First-principles data

Task: estimate the r2SCAN result for Al3B2P3N2 in R3m (remark: doubtful: the result may have an error that comes from the set-up or the analysis).
Answer: mean first-shell distance at the N site 1.877 Å